First-principles data

GeSbO3(AsO4) (No. 4), (001) facet by r2SCAN+rVV10 → depth of the valence band maximum below the vacuum level in semilocal DFT 10.20 eV, surface electron affinity χ from a semilocal functional 7.20 eV
Ba3InSe4Br (No. 140), indium-site tin by r2SCAN+rVV10 with HSE06 band edges → transition level ε(+1/0) measured from the VBM 2.18 eV, transition level ε(+1/0) measured down from the CBM 0.97 eV, transition level ε(0/-1) measured from the VBM 2.25 eV, transition level ε(0/-1) measured down from the CBM 0.90 eV
intermetallic NiIr5Zn6 (No. 65) by DFT (r2SCAN) → imaginary part of the interband dielectric function at 0.5 eV 64, imaginary part of the interband dielectric function at 0.75 eV 29, imaginary part of the interband dielectric function at 1 eV 17, imaginary part of the interband dielectric function at 1.25 eV 12, imaginary part of the interband dielectric function at 1.5 eV 10, imaginary part of the interband dielectric function at 2 eV 12
La6Sb2PSe3 (No. 12) by r2SCAN+rVV10 → bare plasma frequency ω_pl 3.05 eV, root mean square (RMS) electron velocity on the Fermi surface 5.21 ×10⁵ m/s, λ × ρ_0 29.1 ×10⁻¹⁶ Ω m², min. plasma freq. 2.69 eV, ω_p,max 3.38 eV, ρλ along the most favorable axis 24.5 ×10⁻¹⁶ Ω m²
Rb3YF6 (rubidium yttrium fluoride) (No. 14) by r2SCAN0 → high-frequency dielectric constant 1.92, frequency of the lowest-lying optic mode at the zone centre 34 cm⁻¹, frequency of the highest optical mode at the Γ point (LO–TO splitting included) 469 cm⁻¹
intermetallic Zr3Mn2Ga6 (No. 59) by DFT (r2SCAN) → calculated E_gap 0.00 eV
intermetallic NiPt2 (No. 164) by DFT (r2SCAN) → Fermi-level DOS including spin-orbit effects 0.51 per eV per atom, cohesion energy calculated with SO coupling 5.07 eV/atom
K3CuZn2F9 (potassium copper zinc fluoride) (No. 12) by DFT (r2SCAN) → formation energy -2.67 eV/atom
Mn3(PO4)2 (No. 14) by r2SCAN+U → average electron effective mass 0.54 mₑ
SiO2 (No. 72), at 6 GPa by rVV10 → minimum optical phonon frequency ω_min at the Γ point (imaginary modes negative) 249.1 cm⁻¹
NaI(110)/Ag3PS4(100) by r2SCAN+rVV10 → ideal work of separation (W_sep) 0.465 J/m², minimum interfacial distance 2.73 Å, interfacial dipole -0.742 eV
zinc-blende InP (No. 216), indium-site copper, growth conditions giving the lowest defect formation energy by r2SCAN+rVV10 with HSE06 band edges (remark: further charges may be stable) → formation energy (charge 0, Fermi level at VBM) 2.05 eV, formation energy (charge -1, Fermi level at VBM) 2.21 eV, formation energy (charge -2, Fermi level at VBM) 3.04 eV
KCN (No. 9) by DFT (r2SCAN) → energy offset between the first and second valence bands 0.00 eV
AlVF6 (aluminum vanadium fluoride) (No. 148) by r2SCAN+U → shear modulus G 49.8 GPa, Young's modulus 103 GPa, Poisson's coefficient ν 0.03, D_calc 3.43 g/cc, B 30.4 GPa, universal anisotropy index A^U 3.0
intermetallic Ba3Rh3In (No. 63) by DFT (r2SCAN) → ρλ along the worst axis 44.8 ×10⁻¹⁶ Ω m²
La2Ga6Al (P-3m1), pair: Al Ga by PET-MAD, in a cluster expansion on structures that the potential relaxed and DFT didn't → disordering temperature from a cluster expansion fitted to a machine-learning potential 990 K, antisite concentration at 1000 K from a cluster expansion fitted to a machine-learned potential 35.3 %, cluster-expansion ordering energy based on a machine-learned interatomic potential 28 meV per atom